According to RPBE, the (101) surface of Ca3Pd2Cu in Pnma (remark: on (101), next to Ca, Cu and Pd) has a RPBE activation energy for N<sub>2</sub> dissociation from the gas phase of 1.93 eV, a final-state energy E<sub>FS</sub> for N<sub>2</sub> dissociation (adjacent fragments, RPBE) of 0.84 eV and a DFT-RPBE transition state energy for dissociative chemisorption of N<sub>2</sub> of 1.934 eV.